Simulation summary

Within DD-RSH-CAM, N on S's site in CuInHfS4 (space group Imma) (site 8h at 0 0.01 0.25) is found to have an ε(+/-) − E$_v$ of 0.47 eV and an E$_c$ − ε(+/-) of 1.19 eV.